Calculated properties

WMo (Cmmm) by MACE-MPA-0 (machine-learned potential) → unit cell volume (4 atoms) 63.40 Å³, volume per atom 15.85 Å³
ScGa2AlO6 (R3) by SevenNet-0 (machine-learned potential) → volume of the unit cell (hexagonal axes) 304.4 Å³, number of atoms in the cell 30
TaCo (R-3m) by r2SCAN meta-GGA → volume of the conventional unit cell (hexagonal axes, 78 atoms) 1088 Å³, volume per atom 13.95 Å³
Y₄InTe₃ (Cmmm) by r²SCAN+rVV10 → unit cell volume 470.1 Å³, number of formula units Z 2